HSE12s run on Hf4Fe3Ir (P4/mmm) (remark: doubtful) finished: conventional cell volume (8 atoms) = 144.7 Å³
DFT (PBE) run on TiNbS4 (Cmmm) finished: volume of the unit cell (Z = 2) = 242.1 Å³, volume per atom = 20.18 Å³
PET-OMat-S (machine-learned potential) run on trigonal VTi2SiC4 (P3m1) finished: cell volume V (Z = 1) = 96.95 Å³
r2SCAN meta-GGA run on orthorhombic Fe6Al3VSi2 (Cmmm) finished: unit cell volume = 263.0 Å³, number of atoms in the cell = 24